Simulation summary

compound & symmetry & case & method & result \\
\hline
monoclinic AlCdCuS3 & No. 8 & substitutional Cr on the Al site & r²SCAN, against HSE06's band edges & acceptor transition level relative to the valence band maximum 1.30 eV; ionization energy of the deepest defect level, measured from the nearer band edge 0.63 eV; defect emission peak energy 1.00 eV; classical barrier for nonradiative carrier capture 0.84 eV \\
InTa7O19 & P-6c2 & interstitial S & r²SCAN, against HSE06's band edges & acceptor transition level relative to the valence band maximum 3.25 eV \\